| Crystal | Symmetry | Method | Result |
|---|---|---|---|
| RbICl2 | P6_3/mmc, #194 | HSE | cell volume V (8 atoms) 382.7 Å³ |
| TiBr2 | P-3m1, #164 | r²SCANh | cell volume V 84.66 Å³; number of atoms in the cell 3; volume per atom 28.22 Å³ |